Task: estimate the r2SCAN result for Sr₂IrC (I4̄2d, No. 122).
Answer: average Bader charge of Sr 1.19 e, average Bader charge of Ir -1.14 e and average Bader charge of C -1.24 e

Task: estimate the r2SCAN+rVV10 result for InTe (C2/m).
Answer: average Bader charge of In 0.57 e and average Bader charge of Te -0.57 e

Task: estimate the r2SCAN result for V₂Ni₁₃ (P1̄, No. 2).
Answer: average Bader charge of V 1.15 e and average Bader charge of Ni -0.18 e

Q: What does r2SCAN give for V2RuGa (F-43m)?
A: The average Bader charge of V is 0.77 e, the average Bader charge of Ru is -1.35 e and the average Bader charge of Ga is -0.20 e.

Task: estimate the r2SCAN result for Ba5P (C2/m).
Answer: average Bader charge of Ba 0.41 e and average Bader charge of P -2.04 e

Task: estimate the r2SCAN result for CaYbAgSi₃ (Fmmm, No. 69).
Answer: average Bader charge of Ca 1.41 e, average Bader charge of Yb 1.43 e, average Bader charge of Ag -0.81 e and average Bader charge of Si -0.68 e

Q: What does r2SCAN give for VMnFe₁₄ (Cmmm, No. 65)?
A: The average Bader charge of V is 0.83 e, the average Bader charge of Mn is 0.20 e and the average Bader charge of Fe is -0.07 e.

Task: estimate the r2SCAN result for Zr₂Al₃Si₂ (C2/m, No. 12).
Answer: average Bader charge of Zr 1.25 e, average Bader charge of Al 0.51 e and average Bader charge of Si -2.02 e